Calculated properties

Compound	Space group	Case	Theory	Result
YHf2P3	P-3m1	-	r2SCAN	interband part of Im ε(ω) at a photon energy of 0.5 eV 29; interband part of Im ε(ω) at a photon energy of 0.75 eV 46; interband part of Im ε(ω) at a photon energy of 1 eV 23; interband part of Im ε(ω) at a photon energy of 1.25 eV 12; interband part of Im ε(ω) at a photon energy of 1.5 eV 8.3; interband part of Im ε(ω) at a photon energy of 2 eV 5.9
tetragonal Au1 Ir2 Ta2	P4/mbm	neutral vacancy on the gold sublattice (V_Au), relative to the pure elements, supercell of 30 atoms	PET-MAD-S 1.6 (machine-learned potential)	E_form 1.8 eV